First-principles data

HSE06 gives TlBeBr3 (C2/m, no. 12) a minimum interatomic distance of 2.140 Å.